DFT results

At the r2SCAN+U level, CaCoO2 [I-42d] shows a density of 4.22 g/cm^3.
At the isotropic Eliashberg theory in PBEsol level, ThSiI [P-3m1] shows an isotropic Eliashberg Tc of 0.0 K.
According to r2SCAN, Rb₂NaAsF₆ [Fm-3m] has a magnetization M of 0.00 μB per atom.
According to r2SCAN+rVV10, LuAuSe₂ [Pnnm] has a density of 9.12 g/cm^3, an E_compound − E_competing phases of 95 meV atom⁻¹ and a cohesion energy of 4.66 eV atom⁻¹.
At the HSE06 level, CsPdBr3 [Immm] shows a calculated min. direct gap of 2.56 eV.
According to G₀W₀@HSE06, dirubidium peroxide [Immm] (start: HSE06) has a smallest direct quasiparticle gap from G0W0 on top of HSE06 of 5.10 eV and a smallest vertical gap relative to the band gap Eg, both from HSE06-based G₀W₀ of 0.07 eV.
At the r2SCAN level, TaFeSi [P-62m] shows a maximum local magnetic moment of 2.11 μ_B, a net magnetization of 0.00 T, a magnitude of the spin polarization at the Fermi level of 0.0 % and a FM stabilisation energy against the most favourable competing order of -85 meV per magnetic atom.
At the r2SCAN level, LiCa2SiN3 [C2/c] shows a calculated band gap of 3.01 eV.